Simulation summary

According to MACE-MPA-0 (machine-learned potential), Pd4Pt3Fe4Mn (space group Pmmm, #47) (remark: not the ground state) has a volume of the unit cell of 174.3 Å³ and a number of formula units Z of 1.
At the r2SCAN level, BiTi2Sc2Sb (space group I4mm, #107) shows a volume of the unit cell (Z = 2) of 259.0 Å³.
At the HSE06 level, VTaSi2As2 (space group P4mm, #99) shows a volume of the unit cell of 89.76 Å³ and a number of formula units Z of 1.
At the r2SCAN level, Ga4As2BiP (space group I-4, #82) shows a volume of the unit cell (Z = 2) of 385.2 Å³ and a volume per atom of 24.07 Å³.